Calculations on vanadium oxymonochloride [Pmmn] with LDA (remark: other calculations of this phase find no net moment) yield a magnetic moment of 2.00 μB/formula unit.

With r²SCAN, we obtain for RuH [Fm-3m] a total spin moment of 0.00 μB per formula unit.